compound	space group	theory	remark	result
ordered Cd0.5Zn0.5Te	I-42d	HSE06	-	cell volume V (16 atoms) 511.7 Å³; volume per atom 31.98 Å³
Ba3Al2Zn	P4/mmm	PET-OMAD-S (machine-learned potential)	-	cell volume V (6 atoms) 198.8 Å³
In3Al2P2As3	Imm2	PET-OMat-S+D3(BJ) (machine-learned potential)	-	cell volume V 498.2 Å³; number of formula units Z 2
Co2Pd7	P-31m	MACE-MPA-0 (machine-learned potential)	-	cell volume V (Z = 1) 131.4 Å³
CuGe2O5	Pnma	HSE06	-	cell volume V 482.2 Å³; number of atoms in the cell 32; volume per atom 15.07 Å³
CsMnH3	P63/mmc	r2SCAN	-	cell volume V (Z = 2) 182.3 Å³; volume per atom 18.23 Å³
TiCoPdAl	F-43m	r2SCAN	-	cell volume V 222.1 Å³; number of formula units Z 4
Ag3NbTe4	P-43m	r2SCAN+rVV10	-	cell volume V (Z = 1) 254.4 Å³
Ti2CoAl3	R-3m	optB88-vdW	-	cell volume V (hexagonal axes) 265.7 Å³; number of atoms in the cell 18
LiBeAs	P63mc	PBEsol	-	cell volume V 79.93 Å³; number of formula units Z 2; volume per atom 13.32 Å³
He	Fm-3m	rVV10	doubtful: two programs disagree under rVV10	cell volume V (4 atoms) 66.62 Å³; volume per atom 16.66 Å³
SrAuAg	P-6m2	r2SCAN	-	cell volume V 77.60 Å³; number of atoms in the cell 3